DFT results

Formula  Symmetry  Case  Functional  Remark  Result  measured
NiAs-type ScTe  -  -  r²SCAN+rVV10  -  percentage lattice strain Δa/a at 1% volume dilatation 0.46; Δc/c_0 in percent at a ΔV/V_0 of 1% 0.08  -
Mg₄TeS₂Se  No. 25  -  LAK  -  volume per atom 26 Å3/atom  -
HfZrV₂Se₈  No. 12  -  r²SCAN  doubtful: differences from other cells or methods may come from unequal k-meshes, smearings or other settings  electron spin polarization in an energy window around E_F 69.16 %  -
BaZnO₂  No. 33  -  r²SCAN  has imaginary modes  electronic dielectric constant 3.90; ionic permittivity 8.40; optical index n 1.97; n_max − n_min 0.079; sub-bandgap reflectance 0.107; electronic polarizability α_e 8.00 Å³ per formula unit  -
CaGdAlO₄  No. 107  -  HSE  -  theoretical direct gap E_g^dir 4.98 eV  CaGdAlO4 (I4/mmm): band gap 4.5 eV (single crystal)
Nb₂CTeSe  No. 156  -  r²SCAN  -  plasma frequency 1.9 eV; RMS Fermi speed 0.37 ×10⁶ m/s; ħω_ln 20 meV; Allen–Dynes root-mean-square phonon frequency ω_2 25 meV; electron-phonon coupling constant λ times mean square phonon energy 190 meV²; phonon energy ħω where cumulative λ(ω) reaches λ/2 18 meV  -
NbW₃  No. 71  pressurized to 4 GPa  r²SCAN  -  volume per atom 16 Å3/atom  -
Ti3Al2Si4  Amm2  -  r²SCAN  -  E_form -0.5 eV per atom  -
TcC₄H₆S₄  No. 12  -  r²SCAN+rVV10  -  elastic stiffness constant C46 0.1 GPa  -
Pt₅GeSb  No. 123  -  r²SCAN  -  ħω_p 3.51 eV; r.m.s. Fermi speed 4.09 ×10⁵ m/s; bulk resistivity × electron mean free path 17.5 ×10⁻¹⁶ Ω m²; ω_p,min 3.13 eV; max. plasma freq. 4.17 eV; ρ_0λ along the best axis 12.4 ×10⁻¹⁶ Ω m²  -
defect chalcopyrite ZnGa₂Te₄  -  substitutional Nd impurity at the Zn site  HSE  4f levels left out  E(+1/0) - E_VBM 1.52 eV; E_CBM - E(+1/0) 0.28 eV  -
Zn₄P₆N₁₂S  No. 217  -  r²SCAN with spin–orbit coupling  -  energy separation of the spin-split valence bands 0.00 meV; spin-splitting energy ΔE (CB) 0.00 meV  -
δ-Gd₂Si₂O₇  No. 62  -  r²SCAN  -  phonon cut-off frequency ν_max 1060 1/cm; maximum longitudinal phonon frequency at the Gamma point 1058 1/cm; ⟨ω_ph⟩ 437 1/cm; Debye temperature Θ_D based on the mean phonon frequency ⟨ω⟩ 839 K; width of the widest forbidden frequency range between phonon bands 190 1/cm; vibrational zero-point energy 81.3 meV atom⁻¹  -
Li4CoPtO6  C2  -  r²SCAN+U  -  N_v at room temperature 8.8e+19 per cm³; energy separation to the next valence band of the same spin 0.33 eV; energy spacing ΔE between the α- and β-spin valence-band tops 0.02 eV  -
PtNO₂F₆  No. 65  pressurized to 6 GPa  rVV10  -  density of states within about 0.2 eV of the Fermi energy 0.619 states/eV per atom; electron spin polarization in an energy window around E_F -68.81 %; maximum site-projected spin moment 0.389 μB  -
GeO2  C2/c  -  r²SCAN  -  hole effective mass m_h* at 12° from the (100) normal 4.0 m₀; m_h* along b 9.5 m₀; effective hole mass along a direction tilted 12° from the c axis 18 m₀  -
Ba₂CaRuSe₆  No. 87  under biaxial strain of -1.2% in the (001) plane  GGA-PBEsol  -  density of states within about 0.2 eV of the Fermi energy 0.688 states/eV per atom; maximum site-projected spin moment 0.000 μB; energy relative to the unstrained structure 3.269 meV atom⁻¹; average in-plane normal stress (+ tensile, − compressive) -1.774 GPa  -
PdCu8  I4/mmm  -  r²SCAN  -  palladium electric field gradient (V_zz) 0.54 ×10²¹ V/m²; EFG asymmetry parameter η at the Pd site 0.00; magnitude of the Pd quadrupole coupling constant 8.63 MHz; position of the highest-frequency peak in the palladium NQR spectrum 2.59 MHz  -
CsAuF₄  No. 71  -  optB88-vdW  doubtful: it includes the strain energy of another functional's geometry  E_form -1.9 eV per atom  -
FeInF6  R-3  at 600 K  r²SCAN+U  -  median phonon mean free path for heat conduction 7.1 nm; median speed of heat-carrying phonons 2.9 km/s; thermal-conductivity-weighted median phonon lifetime 2.4 ps  -
Ti8Ni3Pd  P4/mmm  -  r²SCAN  -  DOS at E_F 0.66 per eV per atom  -
defect zinc-blende Si₃P₄  -  H interstitial  HSE  -  E(+1/0) - E_VBM 0.97 eV; E_CBM - E(+1/0) 0.04 eV  -
Sr2CaGa  P4/mmm  -  r²SCAN  -  magnitude of the Ca quadrupole coupling constant 0.478 MHz; position of the highest-frequency peak in the calcium NQR spectrum 0.102 MHz; gallium electric field gradient (V_zz) -2.23 ×10²¹ V/m²; EFG asymmetry parameter η at the Ga site 0.00; magnitude of the Ga quadrupole coupling constant 9.24 MHz; position of the highest-frequency peak in the gallium NQR spectrum 4.62 MHz  -
RbLaSiO₄  No. 19  temperature: 300  Boltzmann equation in r²SCAN  -  isotropic average of the lattice thermal conductivity at room temperature at the r2SCAN level 2.07 W/m·K; lowest principal lattice thermal conductivity at room temperature from the phonon Boltzmann equation with r2SCAN force constants 1.85 W/m·K; max-to-min anisotropy ratio of the phonon thermal conductivity at room temperature from r²SCAN BTE calculations 1.27; mean relative phonon linewidth at room temperature (BTE, r2SCAN) 2.20 %; off-diagonal share of the lattice thermal conductivity at room temperature from r2SCAN Boltzmann transport 15.00 %  -